Calculated properties

crystal  space group  functional  result
AgY<sub>2</sub>  I4/mcm  HSE  unit-cell volume (Z = 4) 339.6 Å³; volume per atom 28.30 Å³
I<sub>2</sub>PbS<sub>2</sub>Sn<sub>2</sub>  C2/m  GGA-PBEsol  unit cell volume 464.7 Å³; number of atoms in the cell 14; volume per atom 33.20 Å³